Calculated properties

TiCaSb2 (space group #160) by PBEsol → unit cell volume (hexagonal axes) 307.1 Å³, number of atoms in the cell 12